Simulation summary

- SrY2PdO5 [P4/mbm]: r2SCAN meta-GGA shortest Pd–O bond length 1.98 Å, shortest Y–O bond length 2.19 Å, shortest Sr–O bond length 2.88 Å